First-principles data

titanium diselenide (TiSe$_2$) (space group R-3m) / r2SCAN+rVV10 / main component V$_{zz}$ of the EFG tensor at Ti: -2.20 ×10²¹ V/m² / asymmetry parameter of the electric field gradient at Ti: 0.00 / abs(C$_Q$) for Ti: 13.1 MHz / max. NQR freq. (Ti): 2.81 MHz / main component V$_{zz}$ of the EFG tensor at Se: -4.12 ×10²¹ V/m² / asymmetry parameter of the electric field gradient at Se: 0.00
TlThSe$_2$Cl (space group P2$_1$/m) / r2SCAN+rVV10 / main component V$_{zz}$ of the EFG tensor at Tl: -2.78 ×10²¹ V/m² / asymmetry parameter of the electric field gradient at Tl: 0.63 / main component V$_{zz}$ of the EFG tensor at Th: 11.9 ×10²¹ V/m² / asymmetry parameter of the electric field gradient at Th: 0.17 / abs(C$_Q$) for Th: 893 MHz / max. NQR freq. (Th): 266 MHz
NaMgSb (space group P4/nmm) / r2SCAN+rVV10 / main component V$_{zz}$ of the EFG tensor at Na: -0.14 ×10²¹ V/m² / asymmetry parameter of the electric field gradient at Na: 0.00 / abs(C$_Q$) for Na: 0.352 MHz / max. NQR freq. (Na): 0.176 MHz / main component V$_{zz}$ of the EFG tensor at Mg: 0.082 ×10²¹ V/m² / asymmetry parameter of the electric field gradient at Mg: 0.00
Zr$_2$WZn (space group P4/mmm) / DFT (r2SCAN) / main component V$_{zz}$ of the EFG tensor at Zn: -0.83 ×10²¹ V/m² / asymmetry parameter of the electric field gradient at Zn: 0.00 / abs(C$_Q$) for Zn: 2.45 MHz / max. NQR freq. (Zn): 0.736 MHz